First-principles data

| Formula | Space group | Method | Computed band gap with spin-orbit coupling [eV] |
|---|---|---|---|
| ScHfRhIr | F4̄3m | r2SCAN | 0.00 |